Calculated properties

We ran HSEsol on trigonal Fe2Zn2Ge (space group P-3m1, #164) and found that its volume of the unit cell (5 atoms) is 74.27 Å³.